Simulation summary

Calculations on GdBiCu2O2S2 [P4mm] with r2SCAN meta-GGA yield an electric field gradient V_zz at O of -4.54 ×10²¹ V/m², an asymmetry parameter η of the O EFG tensor of 0.62, a size of the O NMR quadrupolar coupling C_Q of 2.81 MHz and a highest O NQR frequency of 0.791 MHz.

Calculations on In8As7NS32 [P-4] with r²SCAN+rVV10 yield a mean atomic volume of 24.8 Å3/atom.

Calculations on Va_B in Ba2(BO3)Br [P-3m1] (under the most favorable growth conditions for the defect) with r²SCAN with HSE06 band edges yield a formation energy with the Fermi level at midgap of 2.86 eV.

Calculations on LiZrIrSn [P4/nmm] with PET-OMAD-S (machine-learned potential) yield a mean atomic volume of 17.2 Å3/atom.